F-43m CdS(110) on I-42d CuInSe2(110) by r²SCAN+rVV10 → work of separation 1.11 J/m², shortest distance across 2.25 Å, interface dipole 0.00 eV
I41/amd Sn(101) on P63/mmc Pt2B(0001) by r²SCAN+rVV10 → work of separation 2.60 J/m², shortest distance across 2.75 Å, contact potential -1.36 eV
rhombohedral InSe (0001)/benitoite-type BaTiSi3O9 (0001) by r²SCAN+rVV10 → work of separation 0.269 J/m², shortest distance across 2.98 Å, interface dipole -0.114 eV
Au (001) on MoC (10−10) by r²SCAN+rVV10 → work of separation 2.70 J/m², work of adhesion (at most twice the metal's surface energy) 2.70 J/m², contact angle 20 degrees, spacing 1.95 Å